Computed values

Calculations on YbPd2Pt (space group P4/mmm) with rVV10+SOC yield a formation energy of -0.73 eV/atom.
With r2SCAN+rVV10 with dielectric-dependent hybrid r2SCAN band edges, we obtain for F-43m InAs(100) on F-43m ZnTe(100), fit 2 (remark: this method missed its lab check) a conduction offset (film less substrate) of -2.04 eV.
With r2SCAN+rVV10, we obtain for Hg2SiO4 (space group Fddd) an energy above hull of 11 meV/atom, a cohesive energy of 4.08 eV/atom, a density of 8.49 g/cm³ and a formation energy with spin-orbit coupling of -1.550 eV/atom.
With r2SCAN meta-GGA, we obtain for LaTiTaGe2 (space group I-4m2) a colour CIELAB (L*) of 74, a colour CIELAB (a*) of 0.00, a colour CIELAB (b*) of 3 and a colour CIELAB (C*) of 3.
Calculations on LaMgZn11 (space group C2/m) with r2SCAN meta-GGA yield an interband ε2 (3 eV) of 13 and an interband ε2 (5 eV) of 4.6.
Calculations on Mg2V(PO4)(P2O7) (space group P21/c) with r2SCAN+U yield an energy above hull of 75 meV/atom and a density of 3.12 g/cm³.
With r2SCAN meta-GGA, we obtain for La8PdAg2 (space group C2/m) a colour CIELAB (L*) of 85, a colour CIELAB (a*) of -2, a colour CIELAB (b*) of 7 and a colour CIELAB (C*) of 7.
With r2SCAN+U, we obtain for Ba2Mg2MnF10 (space group C2/m) an electron effective mass of 0.58 m_e.
Calculations on corundum-type In2O3 (space group R-3c) with r2SCAN shifted to the HSE06 gap yield a computed onset above band gap of 0.38 eV, an onset of direct absorption at 10 per μm of 3.83 eV, a direct absorption at 589 nm of 0.00 per μm and an efficiency of an ideal solar cell 0.5 μm thick by direct absorption of 3.8 %.
With r2SCAN+rVV10, we obtain for CuNb2Se4 (space group P3m1) a unscreened plasma energy of free electrons of 2.28 eV, a least unscreened plasma energy over polarisations of 0.57 eV, a lowest plasmon of 0.75 eV, a width of clear window above plasmon of 0.73 eV, a sunlight absorbed by an opaque piece of 64 % and a daylight through a 10 nm film of 38 %.
With HSE06 + spin-orbit coupling, we obtain for Sc2Te3 (space group P-31c) a undoped Seebeck coefficient (300 K) of 538 μV/K, a undoped Seebeck coefficient (600 K) of 298 μV/K and a undoped Seebeck coefficient (900 K) of 217 μV/K.
Calculations on RbSe2Br6 (space group C2/c) with r2SCAN+rVV10 yield a mean Bader charge (Rb) of 0.87 e, a mean Bader charge (Se) of 0.55 e and a mean Bader charge (Br) of -0.33 e.
Calculations on holes in Ca2Ta2O7 (space group Cmc21) with r2SCAN + spin-orbit coupling yield a highest power factor over relaxation time (300 K) of 12 ×10¹⁰ W/(m K² s), a highest power factor over relaxation time (600 K) of 19 ×10¹⁰ W/(m K² s) and a highest power factor over relaxation time (900 K) of 24 ×10¹⁰ W/(m K² s).
With r2SCAN+U, we obtain for CaCr3(P2O7)2 (space group P21/c) a formation energy of -2.50 eV/atom.
With r2SCAN meta-GGA, we obtain for Sc4SeS3 (space group Cmmm) a shear modulus of 56 GPa and a Young's modulus of 141 GPa.
With r2SCAN meta-GGA, we obtain for Pd2AlPb (space group P21/c) a mean distance from the Pb site to its 8 nearest neighbours of 2.976 Å.